Simulation summary

Task: estimate the r2SCAN+rVV10 result for amorphous silicon-antimony-tellurium (15 at.% Si, 9 at.% Sb and 76 at.% Te) (remark: a learned potential made the glass).
Answer: mass per unit volume 5.123 g/cm^3, Young's modulus E 17.397 GPa, average coordination number Z 2.497, avg. bond length 2.701 Å and E_form 0.045 eV atom⁻¹

Q: What does r2SCAN+rVV10 give for amorphous germanium-selenium (44 at.% Ge and 56 at.% Se) (remark: a learned potential made the glass)?
A: The volumetric mass density is 4.62 g/cm^3.

Q: What does r2SCAN+rVV10 give for amorphous P5Te60Se35 (remark: a learned potential made the glass)?
A: The mass per unit volume is 5.201 g/cm^3, the Young's modulus E is 19.148 GPa, the average coordination number Z is 2.233, the avg. bond length is 2.648 Å and the E_form is 0.096 eV atom⁻¹.

Task: estimate the DFT (r2SCAN) result for K₆Ca₄Mn₁₀Sn₃Sb₇ (space group P4mm).
Answer: crystal density 4.31 g/cm^3, energy relative to the most stable decomposition products 28 meV per atom, cohesive energy (E_coh) 3.00 eV atom⁻¹ and DOS at EF 0.23 per eV per atom